tetragonal Be₄Co₃Pt (P4/mmm) / DFT-r2SCAN / magnetic moment per atom 0.00 μB/atom
monoclinic C₂GeSi₄ (Cm), As at the Si position (site 5 of 8), 1 out of 24 / BEEF-vdW / substitution energy 0.32 eV
tetragonal AsPt₂SbSr (P4/nmm) / DFT-r2SCAN / As 4s orbital occupancy per atom 1.8 / DOS-weighted average of E − EF over occupied As 4s states -11.34 eV / As 4p orbital occupancy per atom 3.7 / DOS-weighted average of E − EF over occupied As 4p states -3.96 eV
monoclinic Cs₄S₅Sb₂ (Cm) / r2SCAN+rVV10 / me* along b 1.6 m_0 / conduction-band effective mass at 3° from [101] 1.6 m_0 / conduction-band effective mass at 12° from [10−1] 2.8 m_0
cubic AgK₂O₉Sb₃ (Pn-3), N at the O position, Wyckoff position 24h (0.04, 0.09, 0.75), at the chemical potential limit most favourable to the defect / r2SCAN with HSE06 band edges / formation energy in the +1 charge state with the Fermi level at the valence band maximum 3.50 eV / formation energy in the 0 charge state with the Fermi level at the valence band maximum 4.18 eV / formation energy in the -1 charge state with the Fermi level at the valence band maximum 6.13 eV
tetragonal AgAlS₂(103)/tetragonal AgInS₂(103) interface / r2SCAN+rVV10 (remark: not checked against measurements) / valence band step from AgInS₂ to AgAlS₂ -0.35 eV / conduction band step from AgInS₂ to AgAlS₂ 1.38 eV
monoclinic AlGaIn₂Te₄ (C2) / r2SCAN+rVV10 / DOS effective mass md* of the conduction band 1.6 m_0 / effective conduction band density of states (300 K) 5.1e+19 cm^-3 / E_CB2 − E_CB1 0.66 eV / hole eff. mass 0.76 m_0 / density-of-states mass md* for holes 2.1 m_0 / effective density of states at the valence band edge at 300 K 7.4e+19 cm^-3
hexagonal Ag₃ScZn₂ (P6₃/mmc) / DFT-r2SCAN / modulus of elasticity in shear 29.7 GPa / modulus of elasticity 80.6 GPa / Poisson's ratio 0.36 / density 8.05 g cm⁻³ / B 91.5 GPa / universal anisotropy index (5G_V/GR + KV/KR − 6) 0.23